Calculated properties

crystal	symmetry	system	method	vacuum work function [eV]
Sc6IrAg5	Cmmm	(010) surface, 14.3 Å film	MVS	3.78
ZrAl3-type Pd$_3$In	I4/mmm	(101) face, Pd termination above Pd, Pd and In	DFT-r2SCAN	4.62
CeRhPb	P$\bar{6}$2m	(10$\bar{1}$0) face, film 6.5 angstroms in thickness	DFT-PBEsol	3.06
Nb$_8$Pt	-	(110) surface slab, about 14 Å thick, with molybdenum in place of the outermost niobium	DFT-PBEsol	4.82
BaNiGe	Pnma	(100) face, film 8.8 angstroms in thickness	DFT-HSE06	2.83
MgRh$_2$	-	(10$\bar{1}$0) surface slab, about 13 Å thick, with cadmium in place of the outermost magnesium	HSE12s	4.26
Li$_2$CdGe	Fm$\bar{3}$m	(110) face	r2SCAN+D4	3.59
D023 TiAl$_3$	I4/mmm	(101) face, half a layer of Al termination above Al, Al and Ti	DFT-r2SCAN	4.47
SrCaPd$_2$Sn$_4$	Amm2	(100) face, Sn termination above SrPd	DFT-r2SCAN	4.08
Pd$_5$InAs	P4/mmm	(001) face	DFT-r2SCAN	5.17
Ta$_2$P	Pnnm	(110) face, Ta$_2$P termination above Ta	DFT-r2SCAN	4.48
LuNi	-	(010) surface slab, about 8 Å thick, with lanthanum in place of the outermost lutetium	DFT-PBEsol	2.95